rock-salt barium monotelluride, substitutional Na on the Ba site | r²SCAN+rVV10 with HSE06 band edges (remark: further charges may be stable) | acceptor ionization energy (0/-1) 0.29 eV | (0/-1) defect level below the bottom of the conduction band 2.01 eV
monoclinic silicon monoarsenide, substitutional Ge on the As site, 4i site at (0.33, 0, 0.33), under the growth conditions most favorable for the defect | r²SCAN+rVV10 with HSE06 band edges | defect formation energy of the +1 charge state for E$_F$ at the valence band edge 1.30 eV | defect formation energy of the 0 charge state for E$_F$ at the valence band edge 1.12 eV | defect formation energy of the -1 charge state for E$_F$ at the valence band edge 1.40 eV
BeZnGe$_2$As$_4$ (space group I$\bar{4}$2m), substitutional Sm on the Zn site | DFT-HSE06 (remark: 4f levels left out) | (+1/0) defect level above the top of the valence band 0.45 eV | donor ionization energy (+1/0) 0.01 eV
CsPuCl$_5$ (space group Immm) | r²SCAN+U | magnetic moment per atom 0.6 μB/atom
NaLiPaI$_6$ (space group P$\bar{3}$1c) | r²SCAN+rVV10 | E above hull 12 meV per atom | E$_{coh}$ 3.30 eV/atom | mass density 4.89 g/cm³ | heat of formation with spin-orbit effects included -1.251 eV/atom
La$_2$Rh$_2$Sb (space group Immm) | DFT-r2SCAN | position of the reflectivity dip 460 nm | reflectivity at the bottom of the spectral dip 45 %
Tl$_4$CrBr$_6$ (space group P4/mnc) | r²SCAN+U+rVV10 | E above hull 0.0 meV per atom | mass density 6.67 g/cm³ | heat of formation with spin-orbit effects included -0.899 eV/atom
In$_2$TaNbO$_8$ (space group P2), +1.5% (010) biaxial strain | r²SCAN+D3(BJ) | lowest q = 0 optical phonon frequency ν$_{opt}$ (minus sign if imaginary) 112.9 cm⁻¹ | average ε$_∞$ 4.695 | directionally averaged long-wavelength refractive index 2.167
Sr$_2$SnGe$_2$ (space group P4/mbm) | DFT-r2SCAN | calculated band gap 0.0 eV
NbTe$_4$(100) on top of Zr$_3$Al$_3$C$_5$(0001) | r²SCAN+rVV10 | work of separation 1.56 J/m² | closest atomic contact across the interface 2.68 Å | contact potential V$_c$ 2.02 eV
LiTlRuCl6 (space group P312) | r²SCAN+rVV10 | E above hull 58 meV per atom | E$_{coh}$ 3.23 eV/atom | mass density 3.77 g/cm³ | heat of formation with spin-orbit effects included -1.152 eV/atom
K2NiF4-type Sr$_2$HfO$_4$, O monovacancy, 4e Wyckoff site, (x, y, z) = (0, 0, 0.16) | r²SCAN with HSE06 band edges (remark: further charges may be stable; The perfect crystal gains by a distortion that a defect or a carrier set off in another calculation, so it is probably unstable at 0 K, and these numbers are for the undistorted form) | 0–0 transition energy for hole capture starting from charge state +1 3.27 eV | lattice relaxation energy for hole capture by the +1 charge state 1.01 eV | average phonon energy for hole capture in charge state +1 46 meV | Huang–Rhys factor S (lower bound, hole capture, q = +1) 21.8 | classical hole capture barrier (q = +1) 1.26 eV | luminescence peak if a centre of charge +1 captures a hole radiatively 2.26 eV
Sr2AgAl3 (space group Cm) | DFT-r2SCAN | ρλ product along the least favorable axis 36.3 ×10⁻¹⁶ Ω m²
LiSc2NbO6 (space group R3) | evGW@r²SCAN | calculated band gap 6.5 eV
CrTi$_5$ZrN$_7$ (space group R3m) | DFT-PBEsol | lattice parameter a 3.012 Å | c lattice constant 50.86 Å | mass density 5.993 g/cm³ | average distance from each atom to its closest neighbor 2.105 Å
C15H12Br2O (space group Cc) | r²SCAN+rVV10 | shear modulus of elasticity 4.0 GPa | E 10.7 GPa | Poisson's coefficient ν 0.34 | mass density 1.83 g/cm³ | bulk modulus under hydrostatic loading 11.2 GPa | universal anisotropy index A^U 1.9